First-principles data

Q: What does r2SCAN meta-GGA give for Fe2Pd8Co (space group C2/m) (remark: another spin order may be lower)?
A: The net magnetic moment is 11.23 μB/formula unit.

Q: What does DFT (PBE) give for K2NiF4-type Sr2RuO4?
A: The net moment is 0.28 μB/formula unit.

Task: estimate the DFT (PBE) result for cubic MnNiAlSi (space group F-43m, cubic).
Answer: total spin moment 0.21 μB per formula unit

Task: estimate the r2SCAN+rVV10 result for γ-SeO2.
Answer: magnetic moment 0.00 μB/formula unit

Task: estimate the r2SCAN+U+rVV10 result for orthorhombic Mo2IBrCl4 (space group Amm2, orthorhombic).
Answer: net moment per formula unit 0.00 μB

Task: estimate the r2SCAN meta-GGA result for hexagonal CoRu3 (space group P6_3/mmc, hexagonal).
Answer: magnetic moment per formula unit 0.00 μB

Task: estimate the DFT (PBE) result for tetragonal Cs2CuMnCl6 (space group I4/mmm, tetragonal).
Answer: net moment 4.0 μB per formula unit

Q: What does r2SCAN meta-GGA give for orthorhombic Er2InTe (space group Cmcm, orthorhombic) (remark: 4f moments left out)?
A: The total spin moment per formula unit is 0.00 μB.

Task: estimate the r2SCAN meta-GGA result for triclinic Lu15NiScTi7O40 (space group P1, triclinic).
Answer: magnetic moment 0.00 μB/formula unit

Task: estimate the LAK result for corundum-type Mn2O3.
Answer: total magnetic moment per formula unit 0.00 μB

Q: What does DFT (PBEsol) give for hexagonal MgPrZn (space group P-62m, hexagonal) (remark: another spin order may be lower)?
A: The net magnetic moment per formula unit is 2.53 μB.

Task: estimate the r2SCAN meta-GGA result for tetragonal Nb2Au (space group I4/mmm, tetragonal).
Answer: total magnetic moment 0.00 μB/formula unit